DFT results

crystal & space group & method & remark & result \\
\hline
Zn$_{4}$Ni$_{4}$Sc$_{3}$ & Immm, orthorhombic & DFT-r2SCAN & - & formation enthalpy -0.36 eV/atom \\
NdNa$_{2}$P$_{5}$O$_{15}$ & Cc, monoclinic & DD-r2SCANH & 4f levels left out & energy by which the lowest direct gap exceeds the band gap with the DD-r2SCANH functional 0.07 eV \\